Computed values

According to MACE-MPA-0 (machine-learned potential), Mn$_3$W$_3$Si$_2$ in No. 155 has a conventional cell volume (hexagonal axes, Z = 3) of 314.4 Å³. At the DFT (LDA) level, B2 RuAl in Pm-3m shows a unit cell volume (Z = 1) of 25.85 Å³ and a volume per atom of 12.92 Å³. According to r2SCAN+rVV10, ThCuSn in No. 194 has a unit cell volume of 140.9 Å³ and a number of atoms in the cell of 6. According to DFT-r2SCAN, Sc2TiO5 in Cmcm has a unit-cell volume (Z = 4) of 399.7 Å³ and a volume per atom of 12.49 Å³. At the DFT-PBE level, Ta$_2$TiNbV$_2$C$_4$ in No. 6 shows a unit-cell volume (10 atoms) of 118.7 Å³. At the r2SCAN+rVV10 level, AuInTe$_2$ in No. 122 shows a unit cell volume (Z = 4) of 524.3 Å³. At the rev-vdW-DF2 level, PdAu$_2$TiO$_6$ in No. 2 shows a cell volume V of 119.3 Å³ and a number of atoms in the cell of 10. According to DFT-PBEsol, InLiTe in Pnma has a cell volume V (Z = 4) of 309.4 Å³ and a volume per atom of 25.78 Å³.